Simulation summary

r2SCAN gives L12 Pt3In a total spin moment of 0.00 μB/formula unit.

r2SCAN+D3(BJ) gives monoclinic Ca2RhF8 (space group C2/m) a total spin moment of 1.00 μB/formula unit.

r2SCAN+rVV10 gives rhombohedral PbPtCl6 (space group R-3m) a total spin moment of 0.00 μB/formula unit.

r2SCAN gives hexagonal HoGaO3 (space group P6_3cm) (remark: 4f moments left out) a total spin moment of 0.00 μB/formula unit.

r2SCAN+U gives monoclinic Tb2NiMnO6 (space group P2_1/c) (remark: 4f moments left out) a total spin moment of 5.0 μB/formula unit.

r2SCAN predicts that LuHfN2 (space group I41/amd) has a total spin moment of 0.00 μB/formula unit.

r2SCAN predicts that cubic MnNiRuSi (space group F-43m) has a total spin moment of 4.97 μB/formula unit.

r2SCAN gives KMoAsO6 (space group P312) a total spin moment of 0.00 μB/formula unit.

r2SCAN gives orthorhombic BiOF (space group Pnma) a total spin moment of 0.00 μB/formula unit.

HSE06 predicts that rhombohedral ZnInPS (space group R3m) has a total spin moment of 0.00 μB/formula unit.

r2SCAN gives monoclinic Be2Si2SbAs3 (space group C2) a total spin moment of 0.00 μB/formula unit.

r2SCAN predicts that rhombohedral PaTaC2 (space group R-3m) has a total spin moment of 0.00 μB/formula unit.

r2SCAN predicts that cubic MnRh2Zn (space group Fm-3m) has a total spin moment of 0.00 μB/formula unit.

r2SCAN gives LaRhAl (space group Pnma) a total spin moment of 0.00 μB/formula unit.

r2SCAN gives hexagonal HfTaCAs (space group P6_3mc) a total spin moment of 0.00 μB/formula unit.

r2SCAN predicts that orthorhombic BaSi (space group Cmcm) has a total spin moment of 0.00 μB/formula unit.

r2SCAN gives monoclinic La2Ni2O5 (space group C2/c) (remark: other calculations of this phase find no net moment) a total spin moment of 2.00 μB/formula unit.

r2SCAN predicts that Sc2PdSn2 (space group C2/m) has a total spin moment of 0.27 μB/formula unit.

r2SCAN gives Y3Mg2Zn (space group P4/mmm) a total spin moment of 0.27 μB/formula unit.

PBE+U gives hcp CrH (remark: in its own antiferromagnetic order) a total spin moment of 0.00 μB/formula unit.

r2SCAN+rVV10 gives monoclinic MnO(OH) (space group P2_1) a total spin moment of 0.00 μB/formula unit.

r2SCAN gives Ti2Ni (space group Fd-3m) (remark: the magnetic order is undecided) a total spin moment of 0.26 μB/formula unit.

r2SCAN predicts that CaFeRhP2 (space group I-4m2) has a total spin moment of 0.00 μB/formula unit.

PBEsol gives Ce6SiO12 (space group R-3) a total spin moment of 4.00 μB/formula unit.

vdW-DF-C09 gives TaV3O8 (space group R-3) (remark: another spin order may be lower) a total spin moment of 4.00 μB/formula unit.

PBEsol gives cubic NpH2 (space group Fm-3m) (remark: not the ground state) a total spin moment of 3.86 μB/formula unit.

r2SCAN predicts that triclinic Ir2O3F (space group P-1) (remark: the magnetic order is undecided) has a total spin moment of 0.2 μB/formula unit.

r2SCAN+rVV10 gives monoclinic LiLa3SnTe3 (space group P2_1/m) a total spin moment of 0.00 μB/formula unit.

MS-PBEl predicts that MnTe (space group F-43m) (remark: other calculations of this phase find no net moment) has a total spin moment of 5.0 μB/formula unit.

r2SCAN gives LTT Nd2NiO4 (remark: 4f moments left out) a total spin moment of 0.00 μB/formula unit.

LDA gives orthorhombic PuPt (space group Cmcm) (remark: other calculations of this phase find no net moment) a total spin moment of 5.30 μB/formula unit.

optB88-vdW+SOC predicts that L12 CrPt3 has a total spin moment of 2.65 μB/formula unit.